First-principles data

Within r2SCAN+rVV10, Rb2TaI2Br4 (Fmmm) is found to have a Ta-site μ_spin magnitude (incl. SOC) of 0.58 μB. Na2CaUO4 (P2/m, monoclinic) was studied in r2SCAN+U, where its U-site μ_spin magnitude (incl. SOC) equals 1.54 μB and its spin contribution to the total magnetic moment with SOC equals 1.92 μB per formula unit. Within r2SCAN+rVV10, KEuHgSe3 (Cmcm) is found to have a Eu-site μ_spin magnitude (incl. SOC) of 6.43 μB. Within r2SCAN, Eu2CmTaO6 (P21/c, monoclinic) is found to have a Eu-site μ_spin magnitude (incl. SOC) of 6.62 μB, a Cm spin moment magnitude (with SOC) of 0.94 μB and a spin contribution to the total magnetic moment with SOC of 14.86 μB per formula unit. Within r2SCAN+U, NaPuCl4 (P4/mmm, tetragonal) is found to have a Pu-site μ_spin magnitude (incl. SOC) of 4.63 μB and a spin contribution to the total magnetic moment with SOC of 4.85 μB per formula unit. K4NpS5 (I4/m, tetragonal) was studied in r2SCAN+rVV10, where its Np-site μ_spin magnitude (incl. SOC) equals 1.52 μB. Within r2SCAN, Np2AsH2Se (P-3m1, trigonal) is found to have a Np-site μ_spin magnitude (incl. SOC) of 2.89 μB, an As-site μ_spin magnitude (incl. SOC) of 0.19 μB and a spin contribution to the total magnetic moment with SOC of 6.74 μB per formula unit. TlPuVCl6 (P-31c, trigonal) was studied in r2SCAN+U+rVV10, where its Pu-site μ_spin magnitude (incl. SOC) equals 4.56 μB and its V-site μ_spin magnitude (incl. SOC) equals 2.48 μB. Within r2SCAN+U+rVV10, K3PbMn2Cl9 (P-3m1, trigonal) is found to have a Mn-site μ_spin magnitude (incl. SOC) of 4.42 μB. MnFe3Te4 (Cm) was studied in r2SCAN, where its Mn-site μ_spin magnitude (incl. SOC) equals 3.87 μB and its Fe-site μ_spin magnitude (incl. SOC) equals 3.26 μB. Hf4FeCo (I422, tetragonal) was studied in r2SCAN, where its Fe-site μ_spin magnitude (incl. SOC) equals 1.07 μB and its Co-site μ_spin magnitude (incl. SOC) equals 0.67 μB. Within r2SCAN+rVV10, CsCmTe2 (P63/mmc, hexagonal) is found to have a Cm spin moment magnitude (with SOC) of 6.69 μB. Within r2SCAN+rVV10, Hf4Fe2Bi5 (P2/m, monoclinic) is found to have a Fe-site μ_spin magnitude (incl. SOC) of 1.50 μB. Within r2SCAN+rVV10, Ba3MnPuS6 (R-3c, rhombohedral) is found to have a Mn-site μ_spin magnitude (incl. SOC) of 4.16 μB, a Pu-site μ_spin magnitude (incl. SOC) of 4.01 μB and a spin contribution to the total magnetic moment with SOC of 8.83 μB per formula unit. K3Mn2SnCl9 (P-3m1) was studied in r2SCAN+U+rVV10, where its Mn-site μ_spin magnitude (incl. SOC) equals 4.42 μB. Ba2LaThO6 (P21/c) was studied in r2SCAN, where its O-site μ_spin magnitude (incl. SOC) equals 0.12 μB and its spin contribution to the total magnetic moment with SOC equals 0.80 μB per formula unit. Within r2SCAN, PaAmO4 (P4/mmm) is found to have an Am-site μ_spin magnitude (incl. SOC) of 5.24 μB. Within r2SCAN, YbSb2O4Cl (P4/mmm, tetragonal) is found to have an Yb-site μ_spin magnitude (incl. SOC) of 0.84 μB. Within r2SCAN, BaNiIr2 (R-3m, rhombohedral) is found to have a Ni-site μ_spin magnitude (incl. SOC) of 0.55 μB and an Ir-site μ_spin magnitude (incl. SOC) of 0.32 μB. Within r2SCAN+rVV10, NpPuO6 (P-1, triclinic) is found to have a Np-site μ_spin magnitude (incl. SOC) of 0.78 μB and a Pu-site μ_spin magnitude (incl. SOC) of 1.58 μB. K2TaF6 (P42/mnm, tetragonal) was studied in r2SCAN, where its Ta-site μ_spin magnitude (incl. SOC) equals 0.39 μB and its spin contribution to the total magnetic moment with SOC equals 0.95 μB per formula unit. Within r2SCAN, HfTi2V (P4/mmm) is found to have a Hf-site μ_spin magnitude (incl. SOC) of 0.18 μB and a V-site μ_spin magnitude (incl. SOC) of 2.18 μB. PuV3O9 (C2/c) was studied in r2SCAN+U, where its Pu-site μ_spin magnitude (incl. SOC) equals 4.12 μB and its spin contribution to the total magnetic moment with SOC equals 4.84 μB per formula unit. Within r2SCAN+rVV10, NpOF4 (I4/m, tetragonal) is found to have a Np-site μ_spin magnitude (incl. SOC) of 0.94 μB.